Calculated properties

formula, space group, theory, highest phonon energy ħω_max [meV]
HfPdAs, P-62m, r2SCAN, 30
TaW₃, #123, r2SCAN, 27
Hf3C2N, P-3m1, PBEsol + SOC, 86
BaIn₂, #74, r2SCAN, 17
D023 hafnium trialuminide, -, r2SCAN, 46
HfAg, #129, r2SCAN, 21
BaPdIn₆, #123, r2SCAN, 23
BaAu5, P6/mmm, r2SCAN, 21